DFT results

r2SCAN+rVV10 shifted to the HSE06 gap gives Ge2Se3S (space group Cm) a calculated onset above band gap of 0.71 eV, an onset of direct absorption at 10 per μm of 3.29 eV, a direct absorption at 589 nm of 0.00 per μm and an efficiency of an ideal solar cell 0.5 μm thick by direct absorption of 6.1 %. r2SCAN+rVV10 shifted to the HSE06 gap predicts that Au2S4SnSr (space group I222) has a calculated onset above band gap of 1.18 eV, an onset of direct absorption at 10 per μm of 2.96 eV, a direct absorption at 589 nm of 0.078 per μm and an efficiency of an ideal solar cell 0.5 μm thick by direct absorption of 6.1 %. r2SCAN+U shifted to the HSE06 gap gives Li2Mn3O8Te (space group C2/c) a calculated onset above band gap of 0.11 eV, an onset of direct absorption at 10 per μm of 4.32 eV, a direct absorption at 589 nm of 0.52 per μm and an efficiency of an ideal solar cell 0.5 μm thick by direct absorption of 17.9 %. r2SCAN+rVV10 shifted to the HSE06 gap gives C10H12N2O3S (space group P-1) a calculated onset above band gap of 0.03 eV, an onset of direct absorption at 10 per μm of 2.93 eV, a direct absorption at 589 nm of 0.00 per μm and an efficiency of an ideal solar cell 0.5 μm thick by direct absorption of 6.0 %. r2SCAN+rVV10 shifted to the HSE06 gap predicts that CsSSiTe2Tl (space group C2/m) has a calculated onset above band gap of 0.20 eV, an onset of direct absorption at 10 per μm of 2.93 eV, a direct absorption at 589 nm of 0.00 per μm and an efficiency of an ideal solar cell 0.5 μm thick by direct absorption of 10.8 %. r2SCAN+U shifted to the HSE06 gap gives F6InLiW (space group C2/c) a calculated onset above band gap of 0.07 eV, an onset of direct absorption at 10 per μm of 4.08 eV, a direct absorption at 589 nm of 0.11 per μm and an efficiency of an ideal solar cell 0.5 μm thick by direct absorption of 8.1 %. r2SCAN shifted to the HSE06 gap predicts that LaN3Np (space group Pnma) has a calculated onset above band gap of 0.19 eV, an onset of direct absorption at 10 per μm of 2.62 eV, a direct absorption at 589 nm of 0.055 per μm and an efficiency of an ideal solar cell 0.5 μm thick by direct absorption of 16.2 %. r2SCAN+U shifted to the HSE06 gap gives CuF6NaNi (space group P-31c) a calculated onset above band gap of 0.00 eV, an onset of direct absorption at 10 per μm of 2.65 eV, a direct absorption at 589 nm of 0.00 per μm and an efficiency of an ideal solar cell 0.5 μm thick by direct absorption of 7.3 %. r2SCAN shifted to the HSE06 gap predicts that Cu6F11O (space group P1) has a calculated onset above band gap of 0.13 eV, an onset of direct absorption at 10 per μm of 2.37 eV, a direct absorption at 589 nm of 0.00 per μm and an efficiency of an ideal solar cell 0.5 μm thick by direct absorption of 17.5 %. r2SCAN shifted to the HSE06 gap gives MgMnSc4S8 (space group R3m) a calculated onset above band gap of 0.22 eV, an onset of direct absorption at 10 per μm of 3.24 eV, a direct absorption at 589 nm of 0.00 per μm and an efficiency of an ideal solar cell 0.5 μm thick by direct absorption of 10.2 %. r2SCAN shifted to the HSE06 gap predicts that Ag2S3Si (space group Cc) has a calculated onset above band gap of 0.26 eV, an onset of direct absorption at 10 per μm of 3.47 eV, a direct absorption at 589 nm of 0.00 per μm and an efficiency of an ideal solar cell 0.5 μm thick by direct absorption of 8.2 %. r2SCAN+rVV10 shifted to the HSE06 gap predicts that Ba3KS6U (space group R-3c) has a calculated onset above band gap of 0.49 eV, an onset of direct absorption at 10 per μm of 3.49 eV, a direct absorption at 589 nm of 0.00 per μm and an efficiency of an ideal solar cell 0.5 μm thick by direct absorption of 2.4 %. r2SCAN+rVV10 shifted to the HSE06 gap predicts that CeI2Se2 (space group C2/m) has a calculated onset above band gap of 0.11 eV, an onset of direct absorption at 10 per μm of 1.84 eV, a direct absorption at 589 nm of 19 per μm and an efficiency of an ideal solar cell 0.5 μm thick by direct absorption of 27.6 %. r2SCAN+rVV10 shifted to the HSE06 gap gives BaInSb (space group Cm) a calculated onset above band gap of 0.41 eV, an onset of direct absorption at 10 per μm of 1.09 eV, a direct absorption at 589 nm of 47 per μm and an efficiency of an ideal solar cell 0.5 μm thick by direct absorption of 12.5 %. r2SCAN+rVV10 shifted to the HSE06 gap gives AgBaInSe3 (space group P2_1/m) a calculated onset above band gap of 0.38 eV, an onset of direct absorption at 10 per μm of 2.64 eV, a direct absorption at 589 nm of 2.0 per μm and an efficiency of an ideal solar cell 0.5 μm thick by direct absorption of 22.1 %. r2SCAN+rVV10 shifted to the HSE06 gap gives In2S2Se2Zn (space group P1) a calculated onset above band gap of 0.09 eV, an onset of direct absorption at 10 per μm of 3.29 eV, a direct absorption at 589 nm of 0.00 per μm and an efficiency of an ideal solar cell 0.5 μm thick by direct absorption of 16.6 %. r2SCAN shifted to the HSE06 gap gives Ag2CrO4 (space group Fddd) a calculated onset above band gap of 0.01 eV, an onset of direct absorption at 10 per μm of 2.45 eV, a direct absorption at 589 nm of 5.4 per μm and an efficiency of an ideal solar cell 0.5 μm thick by direct absorption of 28.7 %. r2SCAN+U+rVV10 shifted to the HSE06 gap predicts that I6K2MnSn (space group R-3) has a calculated onset above band gap of 0.21 eV, an onset of direct absorption at 10 per μm of 3.01 eV, a direct absorption at 589 nm of 0.00 per μm and an efficiency of an ideal solar cell 0.5 μm thick by direct absorption of 6.6 %. r2SCAN shifted to the HSE06 gap predicts that CoKS3Ti (space group P2_1/m) has a calculated onset above band gap of 0.12 eV, a direct absorption at 589 nm of 33 per μm and an efficiency of an ideal solar cell 0.5 μm thick by direct absorption of 26.4 %. r2SCAN+U shifted to the HSE06 gap predicts that Cr2MnO8Te (space group Cmmm) has a calculated onset above band gap of 0.63 eV, an onset of direct absorption at 10 per μm of 3.47 eV, a direct absorption at 589 nm of 0.91 per μm and an efficiency of an ideal solar cell 0.5 μm thick by direct absorption of 13.9 %. r2SCAN shifted to the HSE06 gap gives Ruddlesden-Popper Ba2PbO4 (space group I4/mmm) a calculated onset above band gap of 0.70 eV, an onset of direct absorption at 10 per μm of 3.49 eV, a direct absorption at 589 nm of 0.00 per μm and an efficiency of an ideal solar cell 0.5 μm thick by direct absorption of 2.4 %. r2SCAN+U+rVV10 shifted to the HSE06 gap predicts that Cl4NV (space group P-1) has a calculated onset above band gap of 0.16 eV, an onset of direct absorption at 10 per μm of 3.49 eV, a direct absorption at 589 nm of 0.00 per μm and an efficiency of an ideal solar cell 0.5 μm thick by direct absorption of 7.0 %. r2SCAN shifted to the HSE06 gap gives CdO6RhTe (space group P-31c) a calculated onset above band gap of 0.08 eV, an onset of direct absorption at 10 per μm of 1.74 eV, a direct absorption at 589 nm of 32 per μm and an efficiency of an ideal solar cell 0.5 μm thick by direct absorption of 22.8 %. r2SCAN+rVV10 shifted to the HSE06 gap gives Bi2MgS4 (space group R-3m) a calculated onset above band gap of 0.55 eV, an onset of direct absorption at 10 per μm of 2.83 eV, a direct absorption at 589 nm of 0.54 per μm and an efficiency of an ideal solar cell 0.5 μm thick by direct absorption of 16.5 %.